Calculated properties

When tetragonal Na<sub>2</sub>NbO<sub>3</sub>F (No. 129) is calculated with r2SCAN, the electron eff. mass (ab plane) is 0.31 m0.
When tetragonal HgMn(SCN)<sub>4</sub> (No. 82) is calculated with r2SCAN, the electron eff. mass (ab plane) is 2.5 m0 and the c-axis electron effective mass is 5.0 m0.
When trigonal Rb<sub>3</sub>MgCd<sub>2</sub>F<sub>9</sub> (No. 164) is calculated with r2SCAN, the electron eff. mass (ab plane) is 0.50 m0 and the c-axis electron effective mass is 0.54 m0.
When triclinic C<sub>8</sub>H<sub>7</sub>NdO<sub>9</sub> (No. 2) is calculated with r²SCAN+rVV10, the electron effective mass along an axis tilted 6 degrees from [1−11] is 1.8 m0, the electron effective mass along an axis tilted 21 degrees from [10−1] is 4.2 m0 and the effective mass of electrons at an angle of 14° to the crystallographic b axis is 7.5 m0.